[DFT (r2SCAN)] Ga1 Ru2 Y5 in I4/mcm: plasma energy = 2.38 eV, √⟨v_F²⟩ = 2.78 ×10⁵ m/s, λ × ρ0 = 25.7 ×10⁻¹⁶ Ω m², lowest free-carrier plasma energy = 2.26 eV, Drude plasma energy (maximum over directions) = 2.43 eV, resistivity × MFP along the best axis = 25.2 ×10⁻¹⁶ Ω m²
[DFT (r2SCAN)] Cu12 Ge3 Si1 in P4/mmm: plasma energy = 7.84 eV, √⟨v_F²⟩ = 9.79 ×10⁵ m/s, λ × ρ0 = 8.11 ×10⁻¹⁶ Ω m², lowest free-carrier plasma energy = 7.75 eV, Drude plasma energy (maximum over directions) = 7.89 eV, resistivity × MFP along the best axis = 7.94 ×10⁻¹⁶ Ω m²
[DFT (r2SCAN)] Ru1 Y3 in Pnma: plasma energy = 1.82 eV, √⟨v_F²⟩ = 2.34 ×10⁵ m/s, λ × ρ0 = 36.8 ×10⁻¹⁶ Ω m², lowest free-carrier plasma energy = 1.68 eV, Drude plasma energy (maximum over directions) = 1.94 eV, resistivity × MFP along the best axis = 32.7 ×10⁻¹⁶ Ω m²
[DFT (r2SCAN)] Au1 Pd1 Ta1 V1 in P4mm: plasma energy = 1.92 eV, √⟨v_F²⟩ = 2.45 ×10⁵ m/s, λ × ρ0 = 36.9 ×10⁻¹⁶ Ω m², lowest free-carrier plasma energy = 1.50 eV, Drude plasma energy (maximum over directions) = 2.10 eV, resistivity × MFP along the best axis = 31.3 ×10⁻¹⁶ Ω m²
[DFT (r2SCAN)] Co1 Ga1 Pt1 Zn1 in F4̄3m: plasma energy = 4.23 eV, √⟨v_F²⟩ = 6.46 ×10⁵ m/s, λ × ρ0 = 18.4 ×10⁻¹⁶ Ω m²
[DFT (r2SCAN)] Cr1 Ga2 V2 in C2/m: plasma energy = 1.70 eV, √⟨v_F²⟩ = 1.94 ×10⁵ m/s, λ × ρ0 = 36.1 ×10⁻¹⁶ Ω m², lowest free-carrier plasma energy = 1.42 eV, Drude plasma energy (maximum over directions) = 1.93 eV, resistivity × MFP along the best axis = 29.6 ×10⁻¹⁶ Ω m²
[r2SCAN+rVV10] Y5SbSe4 in Immm: plasma energy = 5.11 eV, √⟨v_F²⟩ = 7.35 ×10⁵ m/s, λ × ρ0 = 14.6 ×10⁻¹⁶ Ω m², lowest free-carrier plasma energy = 4.43 eV, Drude plasma energy (maximum over directions) = 5.66 eV, resistivity × MFP along the best axis = 12.4 ×10⁻¹⁶ Ω m²
[DFT (r2SCAN)] Ga5 Mn1 Ti1 in P4/mmm: plasma energy = 4.01 eV, √⟨v_F²⟩ = 5.01 ×10⁵ m/s, λ × ρ0 = 16.7 ×10⁻¹⁶ Ω m², lowest free-carrier plasma energy = 2.67 eV, Drude plasma energy (maximum over directions) = 4.54 eV, resistivity × MFP along the best axis = 13.6 ×10⁻¹⁶ Ω m²